Y5Cu4Au [P4/mmm] by r2SCAN => worst-axis ρ_0λ 17.2 ×10⁻¹⁶ Ω m²
CdPb2S3 [Immm] by optB88-vdW => wavenumber of the lowest-lying optical phonon at the Brillouin zone centre (negative if imaginary) -43.05 cm^-1
GaLaPt [P63/mmc] by r2SCAN => NN Pt–Ga separation 2.57 Å, NN La–Ga separation 3.25 Å
GaSc2Zr [P4/mmm] by r2SCAN => local magnetic moment on Sc 0.41 Bohr magnetons, local magnetic moment on Zr 0.71 Bohr magnetons, local magnetic moment on Ga -0.07 Bohr magnetons
Cl2Cs2F4Pd [I4/mmm] by r2SCAN => average Bader volume of Cs 35.1 Å3, average Bader volume of Pd 11.0 Å3, average Bader volume of Cl 29.8 Å3, average Bader volume of F 15.8 Å3
BaBiLi [P63/mmc], at T = 600 K by r²SCAN+rVV10 => median MFP of heat-carrying phonons 14 nm, median group velocity v_g of the heat carriers 1.5 km/s, median phonon lifetime (heat-carrying modes) 8.2 ps
CaGeO5Pd [C2/c] by r2SCAN => energy above hull (E_hull) 36 meV per atom, E_coh 4.77 eV atom⁻¹, mass per unit volume 5.16 g/cm³
B2Ir5Sc2V [P4/mbm], Va_B⁰, boron-rich environment by r2SCAN => E_f (unrelaxed) 0.71 eV, total moment difference (final − initial) 0.0 Bohr magnetons
defect chalcopyrite cadmium indium selenide [I-4] by r²SCAN+rVV10 => modulus of rigidity 16 GPa, Young's modulus (Y) 42 GPa
Ba4Mn3O12Zr [R-3m] by r²SCAN+U => DOS effective mass m_d* of the conduction band 25 mₑ, effective conduction band density of states (300 K) 3.2e+21 cm^-3, energy distance to the next-lowest conduction band with the same spin orientation 0.00 eV, hole effective mass m_p* 2.9 mₑ, m*_DOS,h 2.4 mₑ, effective DOS N_v (T = 300 K) 9.2e+19 cm^-3
AuInPd3Sr [P-6m2] by r2SCAN => density of electronic states at ε_F 0.33 per eV per atom
BiBr6SnTl [P42nm] by r²SCAN+rVV10 => average Tl Bader charge 0.70 e, average Bi Bader charge 1.53 e, average Sn Bader charge 1.23 e, average Br Bader charge -0.58 e
marcasite-type osmium diantimonide, geometry optimized with r2SCAN by r²SCANh => calculated direct band gap 1.46 eV
Sr3ScP3 [P21/c], interstitial Sc by r²SCAN+rVV10 with HSE06 band edges (remark: further charges may be stable) => 300 K emission peak width (FWHM) for capture of a VBM hole by the +2 charge state 0.27 eV
Mn6IrGa [Fm-3m], (110) surface by r2SCAN => surface energy σ 1.76 J m⁻²
F2K5O4P [Amm2] by HSE06 => calculated band-gap energy 5.37 eV
Ir(001)/La2O3(0001) (A-type sesquioxide structure) interface by r²SCAN+rVV10 => interlayer distance at the interface 1.95 Å
SrAl2GeO6 [C2/c], Ga on Ge's site, in the growth that favours it most by r²SCAN with HSE06 band edges (remark: further charges may be stable) => formation energy (charge 0, Fermi level at VBM) 1.74 eV, formation energy (charge -1, Fermi level at VBM) 3.78 eV
La2PdS3 [C2/c], n-type carriers by r²SCAN + spin-orbit coupling => Seebeck coefficient S at room temperature and doping concentration 1e+18 cm⁻³ -370 uV/K, Seebeck coefficient S at room temperature and doping concentration 1e+19 cm⁻³ -183 uV/K, Seebeck coefficient S at room temperature and doping concentration 1e+20 cm⁻³ -55 uV/K
junction between MgSe0.125S0.875 and Zn0.3125Cd0.6875S0.9375Se0.0625 on a (001) GaAs substrate by HSE06 + spin-orbit coupling => conduction-band offset (Zn0.3125Cd0.6875S0.9375Se0.0625 minus MgSe0.125S0.875) -1.15 eV, valence-band offset (MgSe0.125S0.875 minus Zn0.3125Cd0.6875S0.9375Se0.0625) -0.824 eV, calculated band gap E_g of MgSe0.125S0.875 4.23 eV, calculated band gap E_g of Zn0.3125Cd0.6875S0.9375Se0.0625 2.26 eV
ditantalum silicide [I4/mcm] by HSE06 => wavenumber of the lowest-lying optical phonon at the Brillouin zone centre (negative if imaginary) 103.8 cm^-1
Ga4MgRh2 [P42/mnm] by r2SCAN => CIELAB lightness L* 74, a* 0.00, colour coordinate b* -5, C*_ab 5
C3H14N2O11S2U [P2/c] by r²SCAN+rVV10 => energy above hull (E_hull) 73 meV per atom, E_coh 4.41 eV atom⁻¹, mass per unit volume 3.02 g/cm³, formation energy with SOC -1.112 eV atom⁻¹
C5CrMo2W2 [Pm], Amm2-ordered, unlike-pair fraction 25% by PET-OMat-S (machine-learned potential) => average volume per atom 10.1 Å³ per atom
Gd2HfO5 [C2/c] by r2SCAN => DOS effective mass m_d* of the conduction band 1.9 mₑ, effective conduction band density of states (300 K) 6.6e+19 cm^-3, energy distance to the next-lowest conduction band with the same spin orientation 0.12 eV, hole effective mass m_p* 2.6 mₑ, m*_DOS,h 4.5 mₑ, effective DOS N_v (T = 300 K) 2.4e+20 cm^-3
AlCr4S8Zn [F-43m] by r2SCAN => CIELAB lightness L* 60, a* -3, colour coordinate b* -2, C*_ab 4
Ba4Cu3Si20 clathrate(100) surface by r2SCAN => surface energy σ 1.04 J m⁻²
GeO5Sr3 [P4/ncc], Vac_O, Wyckoff position 4c at (0.25, 0.25, 0.21) by HSE06 (remark: further charges may be stable) => (2+/+) double donor level above the valence band 2.89 eV, (2+/+) double donor level below the conduction band 1.73 eV, (+/0) donor level above the valence band 4.01 eV, donor ionization energy (+/0) 0.62 eV
CTe5Y5 [C2/m] by r²SCAN+rVV10 => real part of the dielectric function at 633 nm 11, ε_2 at 633 nm 5.2
CuNi3 [I4/mmm] by PBEsol => density of states within about 0.4 eV of the Fermi energy 1.460 states/eV per atom, spin polarization near the Fermi level -48.16 %, maximum local spin moment 0.529 Bohr magnetons
NbO8RhSr4 [Cmmm] by r2SCAN => average Sr Bader charge 1.60 e, average Rh Bader charge 1.40 e, average Nb Bader charge 2.77 e, average O Bader charge -1.32 e
NbWGe2Si2 [C2/m] by optB88-vdW => density of states within about 0.2 eV of the Fermi energy 0.261 states/eV per atom